Calculated properties

Calculations on Ni5Ca (P6/mmm) with r²SCAN yield a unit cell volume of 80.34 Å³ and a number of formula units Z of 1. Calculations on Zr2VCN2 (Imm2) with r²SCAN yield a cell volume V of 135.8 Å³, a number of formula units Z of 2 and a volume per atom of 11.32 Å³. With r²SCAN, we obtain for Ag3Pt4 (R3) a unit cell volume (hexagonal axes) of 336.9 Å³ and a number of formula units Z of 3. With GGA-PBEsol, we obtain for Po (P3221) a volume of the unit cell of 108.2 Å³ and a number of atoms in the cell of 3. Calculations on Li4CaO3 (R-3m) with r²SCAN yield a unit cell volume (hexagonal axes, Z = 3) of 229.0 Å³. With r2SCAN0, we obtain for SrB4O7 (Pmn21) a volume of the conventional unit cell (24 atoms) of 197.8 Å³. With r2SCAN+D4, we obtain for Au2Hf (I4/mmm) a volume of the conventional unit cell of 109.3 Å³, a number of atoms in the cell of 6 and a volume per atom of 18.21 Å³. Calculations on Mn2RbSbS (I4mm) with r²SCAN yield a cell volume (10 atoms) of 264.3 Å³ and a volume per atom of 26.43 Å³. Calculations on GaRuZrSc (P4mm) with GGA-PBEsol yield a volume of the conventional unit cell (Z = 1) of 69.30 Å³. With BEEF-vdW, we obtain for Zr2CN4 (P-3m1) a unit cell volume (7 atoms) of 89.58 Å³ and a volume per atom of 12.80 Å³. With HSEsol, we obtain for WCrB4 (P6/mmm) (remark: doubtful) a unit cell volume (12 atoms) of 98.09 Å³. With GGA-PBE, we obtain for ilmenite-type LiNbO3 (R-3) a unit cell volume (hexagonal axes, Z = 6) of 344.4 Å³ and a volume per atom of 11.48 Å³. Calculations on GaAgMg2Se4 (I-42m) with SOGGA yield a cell volume V of 399.5 Å³ and a number of formula units Z of 2. Calculations on MgCs2I4 (I4/mmm) with r²SCAN yield a unit cell volume of 654.7 Å³ and a number of formula units Z of 2. Calculations on Ca4BaTe3Se2 (Cm) with GGA-PBEsol yield a unit-cell volume (20 atoms) of 614.8 Å³. Calculations on PdSi (P213) with SevenNet-0 (machine-learned potential) yield a cell volume of 115.4 Å³ and a number of atoms in the cell of 8.